First-principles data

When AlSc2B2 in #65 is calculated with r2SCAN, the occupation n_3d per Sc atom is 1.9, the mean energy of the filled scandium 3d states measured from the Fermi level is -2.09 eV, the occupation n_3p per Al atom is 2.3, the mean energy of the filled aluminum 3p states measured from the Fermi level is -2.56 eV, the occupation n_2p per B atom is 2.6 and the mean energy of the filled boron 2p states measured from the Fermi level is -3.37 eV.
When IrSnS4 in #12 is calculated with r2SCAN+rVV10, the occupation n_5s per Sn atom is 1.3, the mean energy of the filled tin 5s states measured from the Fermi level is -7.43 eV, the occupation n_5p per Sn atom is 1.9, the occupation n_5d per Ir atom is 7.4, the mean energy of the filled iridium 5d states measured from the Fermi level is -2.79 eV and the occupation n_3p per S atom is 4.4.
When Sn4Ag2La3 in #12 is calculated with r2SCAN, the occupation n_5s per Sn atom is 1.4, the mean energy of the filled tin 5s states measured from the Fermi level is -7.57 eV, the occupation n_5p per Sn atom is 2.9 and the mean energy of the filled tin 5p states measured from the Fermi level is -2.37 eV.
When Ni3Mn2As in #166 is calculated with r2SCAN, the occupation n_3d per Mn atom is 5.6, the mean energy of the filled manganese 3d states measured from the Fermi level is -3.00 eV, the occupation n_3d per Ni atom is 8.9, the mean energy of the filled nickel 3d states measured from the Fermi level is -2.22 eV, the occupation n_4s per As atom is 1.6 and the mean energy of the filled arsenic 4s states measured from the Fermi level is -12.84 eV.
We ran r2SCAN on ScMg2Rh4In in P4/mmm and found that its occupation n_3d per Sc atom is 1.8, its mean energy of the filled scandium 3d states measured from the Fermi level is -2.32 eV, its occupation n_4d per Rh atom is 8.6, its mean energy of the filled rhodium 4d states measured from the Fermi level is -2.05 eV, its occupation n_5s per In atom is 1.2 and its mean energy of the filled indium 5s states measured from the Fermi level is -6.29 eV.
We ran r2SCAN on La2YPt4Ge3 in P-4m2 and found that its occupation n_5d per La atom is 2.0, its mean energy of the filled lanthanum 5d states measured from the Fermi level is -2.72 eV, its occupation n_4f per La atom is 0.2, its mean energy of the filled lanthanum 4f states measured from the Fermi level is -2.16 eV, its occupation n_4d per Y atom is 2.1 and its mean energy of the filled yttrium 4d states measured from the Fermi level is -2.92 eV.
When VCr2ZnO6 in #1 is calculated with r2SCAN+U, the occupation n_3d per Zn atom is 9.9, the occupied Zn 3d band center relative to the valence band maximum is -5.67 eV, the occupation n_3d per Cr atom is 4.1, the occupied Cr 3d band center relative to the valence band maximum is -2.89 eV, the occupation n_3d per V atom is 2.9 and the occupied V 3d band center relative to the valence band maximum is -3.66 eV.
When HfCuAl in Imm2 is calculated with r2SCAN, the occupation n_5d per Hf atom is 3.2, the mean energy of the filled hafnium 5d states measured from the Fermi level is -2.11 eV, the occupation n_3d per Cu atom is 9.6, the mean energy of the filled copper 3d states measured from the Fermi level is -3.47 eV, the occupation n_3p per Al atom is 2.6 and the mean energy of the filled aluminum 3p states measured from the Fermi level is -2.74 eV.
When Co2EuP2 in #139 is calculated with r2SCAN, the occupation n_5d per Eu atom is 1.9, the occupation n_4f per Eu atom is 6.8, the mean energy of the filled europium 4f states measured from the Fermi level is -0.53 eV, the occupation n_3d per Co atom is 8.0, the mean energy of the filled cobalt 3d states measured from the Fermi level is -2.32 eV and the occupation n_3p per P atom is 3.6.
We ran r2SCAN on CaAuInGa in C2/m and found that its occupation n_5d per Au atom is 9.6, its mean energy of the filled gold 5d states measured from the Fermi level is -5.15 eV, its occupation n_5s per In atom is 1.3, its mean energy of the filled indium 5s states measured from the Fermi level is -5.77 eV, its occupation n_5p per In atom is 2.5 and its mean energy of the filled indium 5p states measured from the Fermi level is -2.96 eV.
We ran r2SCAN+rVV10 on C4H12O10Sr in #2 and found that its occupation n_1s per H atom is 0.4, its occupied H 1s band center relative to the valence band maximum is -6.54 eV, its occupation n_2p per C atom is 2.2, its occupied C 2p band center relative to the valence band maximum is -5.63 eV, its occupation n_2p per O atom is 4.9 and its occupied O 2p band center relative to the valence band maximum is -3.48 eV.
When InCu3Ba4 in #25 is calculated with r2SCAN, the occupation n_5p per Ba atom is 6.0, the mean energy of the filled barium 5p states measured from the Fermi level is -14.30 eV, the occupation n_3d per Cu atom is 9.9, the mean energy of the filled copper 3d states measured from the Fermi level is -2.73 eV, the occupation n_5s per In atom is 1.6 and the mean energy of the filled indium 5s states measured from the Fermi level is -5.18 eV.
When Li7VN4 in P42/nmc is calculated with r2SCAN, the occupation n_3d per V atom is 3.3, the occupied V 3d band center relative to the valence band maximum is -2.68 eV, the occupation n_2p per N atom is 4.6 and the occupied N 2p band center relative to the valence band maximum is -1.93 eV.
When Al2Pt8Zr in #71 is calculated with r2SCAN, the occupation n_4d per Zr atom is 2.9, the mean energy of the filled zirconium 4d states measured from the Fermi level is -3.54 eV, the occupation n_5d per Pt atom is 9.0, the mean energy of the filled platinum 5d states measured from the Fermi level is -3.36 eV, the occupation n_3p per Al atom is 2.2 and the mean energy of the filled aluminum 3p states measured from the Fermi level is -4.41 eV.
We ran r2SCAN on VKTeO5 in #14 and found that its occupation n_5p per Te atom is 1.8, its occupied Te 5p band center relative to the valence band maximum is -4.14 eV, its occupation n_2p per O atom is 4.9 and its occupied O 2p band center relative to the valence band maximum is -2.19 eV.
We ran r2SCAN+rVV10 on SnPbK2Sb2 in #156 and found that its occupation n_5p per Sb atom is 3.7 and its occupied Sb 5p band center relative to the valence band maximum is -2.44 eV.